{"formula": "ZnO/Mg0.3125Zn0.6875O on ZnO(10−10)", "xc": "HSE06 + SOC", "electron barrier from ZnO into Mg0.3125Zn0.6875O [eV]": 0.350, "calculated band gap of ZnO [eV]": 2.471, "calculated band gap of Mg0.3125Zn0.6875O [eV]": 3.125}
{"formula": "β-Al0.75Ga1.25O3/β-Al0.25Ga1.75O3 on β-Al0.25In0.25Ga1.5O3(010)", "xc": "a dielectric-dependent hybrid + SOC", "electron barrier from β-Al0.75Ga1.25O3 into β-Al0.25Ga1.75O3 [eV]": -0.505, "calculated band gap of β-Al0.75Ga1.25O3 [eV]": 5.647, "calculated band gap of β-Al0.25Ga1.75O3 [eV]": 5.118}